Task: estimate the r2SCAN result for Ba4IrAg2 in C2/m.
Answer: volume-normalised absorption cross-section of a small spherical particle in water over 400–700 nm 24 μm²/μm³ and volume-normalised absorption cross-section of a small spherical particle in water over 700–1350 nm 8.3 μm²/μm³

Task: estimate the r2SCAN result for Sc5Mg4Pt4 in No. 87.
Answer: Vzz at the Mg nucleus 2.04 ×10²¹ V/m², Mg quadrupolar asymmetry parameter ηQ 0.28, absolute value of eQV_zz/h at the magnesium nucleus 9.83 MHz and highest ν_NQR(Mg) 2.91 MHz